Simulation summary

With r2SCAN, we obtain for rhombohedral AuCu<sub>3</sub>Ir<sub>4</sub>Ba<sub>8</sub> (R3m, #160) a volume of the unit cell (hexagonal axes) of 1740 Å³, a number of formula units Z of 3 and a volume per atom of 36.26 Å³.